DFT results

Within PBEsol + SOC, AuSrSi<sub>3</sub> (space group I4mm, no. 107) is found to have an rms Fermi velocity √⟨v_F²⟩ of 0.83 ×10⁶ m/s, a ħω_ln of 19 meV, a coupling-weighted RMS phonon energy of 26 meV, a λ⟨ω²⟩ of 280 meV², a median phonon energy weighted by α²F(ω)/ω of 18 meV and a phonon cutoff energy of 45 meV.
Within r2SCAN, PbPd<sub>2</sub>Tm<sub>2</sub> (space group P4/mbm, no. 127) is found to have an rms Fermi velocity √⟨v_F²⟩ of 0.61 ×10⁶ m/s, a ħω_ln of 8.2 meV, a coupling-weighted RMS phonon energy of 9.9 meV, a λ⟨ω²⟩ of 40 meV², a median phonon energy weighted by α²F(ω)/ω of 8.9 meV and a phonon cutoff energy of 21 meV.
Within r2SCAN, AgAuZn2 (space group Fm-3m) is found to have an rms Fermi velocity √⟨v_F²⟩ of 1.49 ×10⁶ m/s, a ħω_ln of 8.0 meV, a coupling-weighted RMS phonon energy of 11 meV, a λ⟨ω²⟩ of 56 meV², a median phonon energy weighted by α²F(ω)/ω of 7.6 meV and a phonon cutoff energy of 22 meV.
MnP-type palladium monosilicide was studied in r2SCAN, where its rms Fermi velocity √⟨v_F²⟩ equals 0.82 ×10⁶ m/s, its ħω_ln equals 17 meV, its coupling-weighted RMS phonon energy equals 22 meV, its λ⟨ω²⟩ equals 180 meV², its median phonon energy weighted by α²F(ω)/ω equals 16 meV and its phonon cutoff energy equals 48 meV.
Within r2SCAN, CsCl-type nickel monosilicide is found to have an rms Fermi velocity √⟨v_F²⟩ of 0.83 ×10⁶ m/s, a ħω_ln of 13 meV, a coupling-weighted RMS phonon energy of 18 meV, a λ⟨ω²⟩ of 160 meV², a median phonon energy weighted by α²F(ω)/ω of 13 meV and a phonon cutoff energy of 47 meV.